| Compound | Symmetry | Functional | Result |
|---|---|---|---|
| PtNi₂Ge₄ | R3̄m | DFT (LDA) | unit cell volume (hexagonal axes, Z = 3) 313.0 Å³; volume per atom 14.90 Å³ |
| CuSiSb2 | P4/mmm | PET-OMAD-S (machine-learned potential) | volume of the conventional unit cell (4 atoms) 77.86 Å³ |
| K₂Ga₆Se₇ | P6̄ | r²SCAN+rVV10 | conventional cell volume (30 atoms) 850.8 Å³ |
| TaSi₃C₄ | P3m1 | MACE-MPA-0 (machine-learned potential) | unit cell volume (16 atoms) 182.5 Å³ |